Simulation summary

At the PBEsol level, Sn2ZnO3 [C2/m] shows a volume of the conventional unit cell (24 atoms) of 383.6 Å³. At the EAM (force field) level, NiAgCu2 [P2/m] shows a volume of the conventional unit cell of 53.36 Å³, a number of formula units Z of 1 and a volume per atom of 13.34 Å³.